Calculated properties

formula & symmetry & case & method & remark & maximum zone-center phonon frequency (no LO-TO splitting) [cm⁻¹] \\
\hline
tetragonal ScAlN$_{2}$ & I4$_{1}$/amd & -3% equibiaxial strain in (110) & r²SCAN & without LO-TO splitting & 743 \\